Task: estimate the r2SCAN+rVV10 result for CsCdInCl6 [P312, No. 149].
Answer: energy above hull 31 meV/atom, cohesive energy 3.07 eV/atom and density 3.20 g/cm³

Q: What does DFT-r2SCAN give for Na2HgO2 [I4/mmm, No. 139]?
A: The energy above hull is 0.0 meV/atom, the cohesive energy is 2.87 eV/atom, the density is 6.06 g/cm³ and the formation energy with spin-orbit coupling is -1.221 eV/atom.

Task: estimate the r2SCAN+rVV10 result for NaTl2PSe4 [I-42m, No. 121].
Answer: energy above hull 17 meV/atom, cohesive energy 3.08 eV/atom, density 5.91 g/cm³ and formation energy with spin-orbit coupling -0.516 eV/atom

Task: estimate the DFT-r2SCAN result for K2Dy(CO3)(PO4) [P21/m] (remark: 4f levels left out).
Answer: energy above hull 56 meV/atom and density 3.30 g/cm³